Computed values

HSE run on zinc-blende gallium mononitride finished: calculated band gap = 3.0 eV [experimental value: band gap 3.23 eV (zincblende, direct, modulated photoreflectance)]
r²SCAN run on La₈Zn₂Al (C2/m, no. 12) finished: electrons per atom (filled shells, La 5d) = 2.4, band centre from the Fermi level (filled shells, La 5d) = -1.16 eV, electrons per atom (filled shells, La 4f) = 0.1, band centre from the Fermi level (filled shells, La 4f) = -0.77 eV, electrons per atom (filled shells, Zn 3d) = 9.9, band centre from the Fermi level (filled shells, Zn 3d) = -7.17 eV